Calculated properties

r²SCAN gives Ir2HfSi (Pnma) a unit cell volume (Z = 4) of 245.8 Å³.
GGA-PBEsol gives Ca1 Ge1 Zn1 (P6_3/mmc) a unit cell volume of 125.8 Å³ and a number of formula units Z of 2.